Computed values

crystal; space group; system; method; remark; result
Al3Fe4Ge; Im-3m; -; HSE; doubtful; volume 11.5 Å³ per atom
C2H6GaI3Se; P21/c; -; r2SCAN+rVV10; -; "nearest neighbours (C–H) 1.09 Å; nearest neighbours (C–Se) 1.95 Å; nearest neighbours (Ga–Se) 2.48 Å; nearest neighbours (Ga–I) 2.53 Å"
Y3O8Se2Cl; Pnma; at T = 300 K; r²SCAN; -; "lattice thermal conductivity 1.7 W/(m K); isotopically pure lattice thermal conductivity 1.7 W/(m K); lattice thermal conductivity in 100 nm grains 1.5 W/(m K); lattice thermal diffusivity 0.82 mm²/s; isochoric heat capacity 2.06 MJ/(m³ K); heat capacity weighted anharmonic linewidth percent of frequency 2.3"
EuAtBr; Pnma; -; r2SCAN+rVV10; -; "field gradient Vzz (Eu) 3.10 ×10²¹ V/m²; field gradient's asymmetry (Eu) 0.64; quadrupole coupling size (Eu) 67.7 MHz; highest NQR line (Eu) 19.0 MHz; field gradient Vzz (At) -18.7 ×10²¹ V/m²; field gradient's asymmetry (At) 0.05"